Calculated properties

We ran PBE on B1 SiC and found that its unit cell volume is 66.66 Å³, its number of formula units Z is 4 and its volume per atom is 8.332 Å³.
We ran r2SCAN on Ag2TiN2 (P-3m1) and found that its unit cell volume (5 atoms) is 62.31 Å³.
When YAgSn2S4 (#10) is calculated with LDA, the unit cell volume (8 atoms) is 173.0 Å³.
When BeCu3S4 (P-43m) is calculated with HSE03+SOC, the unit cell volume is 133.5 Å³, the number of atoms in the cell is 8 and the volume per atom is 16.68 Å³.
When AgMgInCl6 (#149) is calculated with optB86b-vdW, the unit cell volume is 217.5 Å³ and the number of formula units Z is 1.
When ReMoS2Se2 (#160) is calculated with PBE+D3(BJ), the unit cell volume (hexagonal axes, 18 atoms) is 329.5 Å³.
When CaBiF7 (#11) is calculated with r2SCAN, the unit cell volume is 284.0 Å³ and the number of atoms in the cell is 18.
When BiAlPAs (#160) is calculated with r2SCAN, the unit cell volume (hexagonal axes, 24 atoms) is 655.5 Å³.
We ran PBEsol on Zr2TaRu6Sn3 (#65) and found that its unit cell volume (24 atoms) is 392.5 Å³ and its volume per atom is 16.35 Å³.
We ran HSE06+D3 on ilmenite-type TiSnO3 (#148) and found that its unit cell volume (hexagonal axes, 30 atoms) is 438.0 Å³.
We ran r²SCAN+D4 on HfTe2 (#165) and found that its unit cell volume (42 atoms) is 1400 Å³ and its volume per atom is 33.34 Å³.
When ZnTh2HfP2N8 (#1) is calculated with PBEsol, the unit cell volume (14 atoms) is 187.5 Å³.
When Pd6Au2CdAg3 (#107) is calculated with PBEsol, the unit cell volume is 377.4 Å³, the number of atoms in the cell is 24 and the volume per atom is 15.72 Å³.
We ran optB88-vdW on Sr2ScNbO6 (#225) and found that its unit cell volume (40 atoms) is 538.8 Å³.
We ran HSE06 on rock salt GaN (#225) and found that its unit cell volume (Z = 4) is 74.56 Å³.
When HfTiO4 (C2/c) is calculated with r2SCAN, the unit cell volume (24 atoms) is 252.0 Å³ and the volume per atom is 10.50 Å³.
We ran HSE06 on SrTi(PO4)2 (C2/c) and found that its unit cell volume is 629.3 Å³ and its number of formula units Z is 4.
We ran PBE on Li10Be2O7 (#1) and found that its unit cell volume (19 atoms) is 163.6 Å³.
When eta2-CuAl (#12) is calculated with r²SCANh, the unit cell volume is 273.4 Å³ and the number of atoms in the cell is 20.
When ScCo3C (#221) is calculated with PBEsol, the unit cell volume is 53.20 Å³, the number of atoms in the cell is 5 and the volume per atom is 10.64 Å³.
When Ta2VTiSi4 (#25) is calculated with r2SCAN, the unit cell volume (Z = 1) is 119.1 Å³.
When PtSi (C2/m) is calculated with r2SCAN, the unit cell volume is 252.2 Å³, the number of formula units Z is 8 and the volume per atom is 15.76 Å³.
When Ti5Co4Al (#123) is calculated with r2SCAN (remark: doubtful: it relaxed to a cell whose proportions differ from the given one's by over 8%), the unit cell volume is 139.0 Å³, the number of formula units Z is 1 and the volume per atom is 13.90 Å³.
When Na2LiCoH6 (Fm-3m) is calculated with PBEsol, the unit cell volume (Z = 4) is 339.3 Å³ and the volume per atom is 8.482 Å³.